Calculated properties

## BiI<sub>2</sub>PSr<sub>4</sub> (No. 10)
r²SCAN+rVV10 results
Bi-site V<sub>zz</sub>: 12.6 ×10²¹ V/m²
electric field gradient asymmetry η at the bismuth nucleus: 0.82
magnitude of the Bi quadrupole coupling constant: 129 MHz
highest NQR transition frequency for Bi: 20.2 MHz
P-site V<sub>zz</sub>: 1.57 ×10²¹ V/m²
electric field gradient asymmetry η at the phosphorus nucleus: 0.86

## SrCl<sub>2</sub>(110) grown on GaAs(110)
r²SCAN+rVV10 with HSE06 band edges results
valence band offset E<sub>v</sub>(SrCl<sub>2</sub>) − E<sub>v</sub>(GaAs): -3.43 eV
conduction band offset E<sub>c</sub>(SrCl<sub>2</sub>) − E<sub>c</sub>(GaAs): 1.91 eV

## alpha-SeSn (No. 62), V<sub>Sn</sub>
HSE results
remark: further charges may be stable
(2+/0) CTL above the VBM: 0.09 eV
(2+/0) CTL below the CBM: 0.95 eV
(0/2-) CTL above the VBM: 0.12 eV
(0/2-) CTL below the CBM: 0.93 eV

## Cl<sub>6</sub>Fr<sub>2</sub>Sn (No. 225)
r²SCAN+rVV10 results
energy above hull (E<sub>hull</sub>): 0.0 meV per atom
crystallographic density D<sub>x</sub>: 4.54 g/cm³
DFT+SOC formation energy: -1.848 eV per atom

## AgInLi<sub>2</sub> (No. 216)
r²SCAN results
intrinsic resistivity at 300 K: 8.0 μΩ-cm

## Ga6AlP3As4 (Cm), Ti substituting for Ga (site 3 of 6), 1 in 18
GGA-PBEsol results
cell spin magnetic moment: 1 Bohr magnetons
largest atomic spin magnetic moment: 0.698 Bohr magnetons

## BaFeOsO6 (P312)
r²SCAN+U results
net spin moment: 0.00 Bohr magnetons per atom

## Tm2Au2In (P4/mbm), (201) surface, ending in Au over Tm
r²SCAN results
mean of the two principal surface stresses (tension positive): 0.8 N/m

## stibnite S<sub>3</sub>Sb<sub>2</sub>, Sb 3d5/2
HSE results
VBM-referenced binding energy (BE): 525.83 eV

## C<sub>5</sub>Sc<sub>2</sub>Zr<sub>3</sub> (No. 166)
r²SCAN results
formation energy from the elements: -0.73 eV per atom

## GeSr<sub>2</sub>Te<sub>4</sub> (No. 40)
r²SCAN+rVV10 results
computed SOC-corrected minimum direct gap: 0.76 eV

## GeScZn (No. 194)
r²SCAN results
plasma energy ħω_p: 2.5 eV
rms Fermi velocity √⟨v_F²⟩: 0.50 ×10⁶ m/s
ħω_ln: 18 meV
Allen–Dynes root-mean-square phonon frequency ω<sub>2</sub>: 21 meV
λ⟨ω²⟩: 72 meV²
phonon energy at 50% of the integrated e-ph coupling strength λ: 19 meV

## LaAsO3 (P21/c)
HSE results
computed minimum direct band gap: 4.92 eV
computed E<sub>g</sub> (with SOC): 4.93 eV

## Al<sub>4</sub>C<sub>6</sub>Hf<sub>3</sub> (No. 166)
r²SCAN results
average volume per atom: 11.9 Å³/atom

## C18H30Br2N6O8 (P-1)
r²SCAN+rVV10 results
N 2p electron count per atom (filled states): 3.2
VBM-referenced center of mass of the occupied N 2p partial DOS: -6.30 eV
Br 4p electron count per atom (filled states): 5.7
VBM-referenced center of mass of the occupied Br 4p partial DOS: -0.72 eV

## As<sub>2</sub>STe<sub>2</sub> (No. 12), (401)-oriented surface
r²SCAN+rVV10 results
surface formation energy: 0.21 J/m2

## AgCuF<sub>6</sub>Sc (No. 15)
r²SCAN results
formation energy from the elements: -2.71 eV per atom

## BaLaNbO<sub>6</sub>Zn (No. 1)
r²SCAN results
lowest zone-centre optic mode frequency (negative when imaginary): 87.94 cm⁻¹
⟨ε<sub>∞</sub>⟩: 4.822
mean long-wavelength refractive index: 2.196

## luzonite Ga3AlAs4 (P-43m)
r²SCAN results
maximum longitudinal piezoelectric modulus e: 0.22 C m⁻²
maximum longitudinal piezoelectric strain constant: 1.9 pC/N
largest shear piezoelectric strain coefficient: 3.3 pC/N
hydrostatic piezoelectric strain coefficient (magnitude): 0.0 pC/N
maximum longitudinal piezoelectric voltage coefficient: 16.7 mV m/N
maximum thickness-mode electromechanical coupling coefficient k_t²: 0.3 %

## ordered Sc<sub>0.5</sub>Al<sub>0.5</sub>N (No. 26), Al<sub>Sc</sub>
r²SCAN with HSE06 band edges results
remark: Its formation energy is below zero at every Fermi level, so either the crystal takes up this defect in bulk, or a competing phase that would limit it isn't listed
number of singly occupied orbitals in the +1 charge state: 1
number of singly occupied orbitals in the 0 charge state: 0.00

## NiAs-type IrSn
the RPA on formation and cohesion (on r²SCAN's orbitals) results
E<sub>coh</sub> (RPA): 5.58 eV per atom

## Fe<sub>5</sub>Si (No. 189), +1% biaxial strain in (0001), no Poisson relaxation
PBEsol+DMFT results
largest long-lived d-shell local moment in the paramagnetic state: 0.825 Bohr magnetons
largest unscreened (instantaneous) d-shell local moment: 1.942 Bohr magnetons
quasiparticle mass enhancement: 2.105

## non-crystalline SnSiZnO<sub>x</sub> (Sn:Si:Zn = 70:16:14)
r²SCAN+rVV10 results
remark: a learned potential made the glass
average Born effective charge of O: -1.99 e
average Born effective charge of Si: 3.40 e
average Born effective charge of Sn: 4.04 e
average Born effective charge of Zn: 2.25 e

## Ba2HoNbO6 (Fm-3m), holes
HSE results
thermoelectric power at 900 K and a carrier density of 1e+18 cm⁻³: 851 uV/K
thermoelectric power at 900 K and a carrier density of 1e+19 cm⁻³: 653 uV/K
thermoelectric power at 900 K and a carrier density of 1e+20 cm⁻³: 455 uV/K
thermoelectric power at 900 K and a carrier density of 1e+21 cm⁻³: 257 uV/K